DFT results

Ga₃NP₂ (I-4m2), (001) in-plane biaxial strain of +1.5%, no out-of-plane cell relaxation | DFT-PBEsol | average nearest-neighbor distance: 2.207 Å | minimum first-shell distance around N: 2.090 Å | largest N–ligand distance in the first coordination shell: 2.090 Å
intermetallic TaMo, thin film exposing the (100) face, thickness ~10 Å, Nb replacing the outermost Ta atoms | DFT-PBE | average nearest-neighbor distance: 2.697 Å | separation of the outermost nuclei along the surface normal: 7.962 Å | nearest-neighbor distance between a substituted site and the rest of the film: 2.696 Å
ordered Ge₀.₂₅Si₀.₇₅ (P3m1), (0001) in-plane biaxial strain of -3%, no out-of-plane cell relaxation | DFT-r2SCAN | average nearest-neighbor distance: 2.320 Å | minimum first-shell distance around Ge: 2.330 Å | largest Ge–ligand distance in the first coordination shell: 2.383 Å
GaAlSb2 (P-4m2), +2.4% biaxial strain in the (001) plane, other dimensions held | DFT-r2SCAN | average nearest-neighbor distance: 2.709 Å | minimum first-shell distance around Ga: 2.708 Å | largest Ga–ligand distance in the first coordination shell: 2.708 Å
sodium mercury oxide Na₂HgO₂ (I4/mmm), (001) in-plane biaxial strain of -4.5%, no out-of-plane cell relaxation | DFT-PBEsol | average nearest-neighbor distance: 2.114 Å
intermetallic NiCu (P4/mmm), at the lattice parameters of AuCu | DFT-PBEsol | average nearest-neighbor distance: 2.669 Å | average nearest-neighbor distance at the 12-coordinate Ni site: 2.725 Å
gamma-GaSe (R3m), +2% biaxial strain in the (0001) plane, other dimensions held | r²SCAN+D3(BJ) | average nearest-neighbor distance: 2.458 Å | minimum first-shell distance around Ga: 2.437 Å | largest Ga–ligand distance in the first coordination shell: 2.481 Å
W3MoSi8 (Immm), (010) surface, 3.9 Å film | DFT-PBE | average nearest-neighbor distance: 2.516 Å | extent of the slab's atomic coordinates along the surface normal: 2.493 Å | closest atom–atom distance: 2.462 Å
InSbNAs (P3m1), at the lattice parameters of InGaNAs | DFT-r2SCAN | average nearest-neighbor distance: 2.250 Å | average nearest-neighbor distance at the 3-coordinate Sb site: 2.157 Å
As₄P₃I₃ (Cm), 2D sheet, thickness of 4 layers | PBE+D3(BJ) | average nearest-neighbor distance: 2.560 Å | separation of the outermost nuclei along the surface normal: 29.05 Å | mean layer spacing: 7.675 Å
intermetallic LaCu₂ (P6/mmm), at the lattice parameters of LaGa₂ | DFT-PBEsol | average nearest-neighbor distance: 2.744 Å | average nearest-neighbor distance at the 3-coordinate Cu site: 2.467 Å
ScB₂C₂ (P4/mbm), at the lattice parameters of YB₂C₂ | DFT-PBEsol | average nearest-neighbor distance: 1.743 Å | average nearest-neighbor distance at the 16-coordinate Sc site: 2.685 Å
Nb2AlC MAX phase (P63/mmc), (11-20) surface, 4.6 Å film | DFT-PBEsol | average nearest-neighbor distance: 2.265 Å | extent of the slab's atomic coordinates along the surface normal: 2.986 Å | closest atom–atom distance: 2.053 Å
sodium yttrium selenide NaYSe₂ (R-3m), at the lattice parameters of NaYS₂ | DFT-PBEsol | average nearest-neighbor distance: 2.793 Å | average nearest-neighbor distance at the 6-coordinate Se site: 2.807 Å
potassium tin phosphide KSnP (P6₃mc), at the lattice parameters of KSnAs | DFT-PBEsol | average nearest-neighbor distance: 2.864 Å | average nearest-neighbor distance at the 3-coordinate P site: 2.677 Å
boron nitride (F-43m), (110) in-plane biaxial strain of +3%, no out-of-plane cell relaxation | DFT-PBEsol | average nearest-neighbor distance: 1.578 Å | minimum first-shell distance around B: 1.578 Å | largest B–ligand distance in the first coordination shell: 1.609 Å
beta-molybdenum diboride(11-20) surface (R-3m), slab thickness = 6.0 Å | DFT-PBEsol | average nearest-neighbor distance: 1.881 Å | extent of the slab's atomic coordinates along the surface normal: 4.638 Å | closest atom–atom distance: 1.657 Å
LuScSbBi(11-20) surface (R3m), slab thickness = 8.6 Å | DFT-PBE | average nearest-neighbor distance: 2.933 Å | extent of the slab's atomic coordinates along the surface normal: 7.024 Å | closest atom–atom distance: 2.844 Å
Ge4SeS3, sheet | DFT-PBE | average nearest-neighbor distance: 2.440 Å | separation of the outermost nuclei along the surface normal: 2.522 Å | lattice constant a: 7.540 Å | length of lattice vector b: 8.689 Å | average distance between Se and its 3 nearest neighbours: 2.600 Å | average distance between S and its 3 nearest neighbours: 2.468 Å
calcium boride (Pm-3m), at the lattice parameters of YB₆ | DFT-PBEsol | average nearest-neighbor distance: 1.832 Å | average nearest-neighbor distance at the 24-coordinate Ca site: 2.997 Å
rutile-type silicon dioxide, +2% strain along the [100] axis, no transverse cell relaxation | DFT-PBEsol | average nearest-neighbor distance: 1.766 Å | minimum first-shell distance around Si: 1.766 Å | largest Si–ligand distance in the first coordination shell: 1.836 Å
TiTaC (P3m1), on the lattice of TiWC | DFT-r2SCAN | average nearest-neighbor distance: 2.113 Å | average nearest-neighbor distance at the 3-coordinate Ta site: 2.148 Å
vanadium(II) selenide (P6₃/mmc), at the lattice parameters of NiSe | DFT-PBEsol | average nearest-neighbor distance: 2.463 Å | average nearest-neighbor distance at the 8-coordinate V site: 2.485 Å
MoO2-type technetium(IV) oxide(010) surface, slab thickness = 4.8 Å | DFT-PBEsol | average nearest-neighbor distance: 1.871 Å | extent of the slab's atomic coordinates along the surface normal: 4.316 Å | closest atom–atom distance: 1.868 Å
ZnHgCl4 (P-4m2), on the lattice of CdHgCl4 | PBE+D3(BJ) | average nearest-neighbor distance: 2.479 Å | average nearest-neighbor distance at the 4-coordinate Zn site: 2.401 Å
NbWTe₂S₂, 2D sheet | DFT (LDA) | average nearest-neighbor distance: 2.508 Å | separation of the outermost nuclei along the surface normal: 3.987 Å | lattice constant a: 3.271 Å | length of lattice vector b: 5.785 Å | average distance between S and its 3 nearest neighbours: 2.403 Å | average distance between Te and its 3 nearest neighbours: 2.763 Å
Mo₂ZrCN₂ (P3m1), at the lattice parameters of Hf₂ZrCN₂ | DFT-r2SCAN | average nearest-neighbor distance: 2.225 Å | average nearest-neighbor distance at the 6-coordinate Mo site: 2.278 Å
copper indium oxide(11-20) surface (P3m1), slab thickness = 7.0 Å | DFT-PBE | average nearest-neighbor distance: 1.992 Å | extent of the slab's atomic coordinates along the surface normal: 5.628 Å | closest atom–atom distance: 1.865 Å
Ti₂CN (P4/mmm), at the lattice parameters of Zr₂CN | DFT-PBEsol | average nearest-neighbor distance: 2.307 Å | average nearest-neighbor distance at the 6-coordinate Ti site: 2.307 Å
NbSSe (P3m1), 2D sheet, thickness of 2 layers | PBE+D3(BJ) | average nearest-neighbor distance: 2.513 Å | separation of the outermost nuclei along the surface normal: 9.179 Å | mean layer spacing: 5.935 Å
intermetallic VPdNi(110) surface (Imm2), slab thickness = 8.6 Å | DFT-PBE | average nearest-neighbor distance: 2.474 Å | extent of the slab's atomic coordinates along the surface normal: 6.531 Å | closest atom–atom distance: 2.417 Å
gold iron telluride AuFeTe₂ (P-3m1), (10-10)-oriented surface, slab thickness = 10.7 Å | DFT-PBEsol (remark: doubtful) | average nearest-neighbor distance: 2.607 Å | extent of the slab's atomic coordinates along the surface normal: 9.376 Å | closest atom–atom distance: 2.523 Å